Formula & Space group & Functional & net spin moment [μB per atom] \\
\hline
Mn-Pt compound MnPt & Pmma, no. 51 & PBEsol & 0.00 \\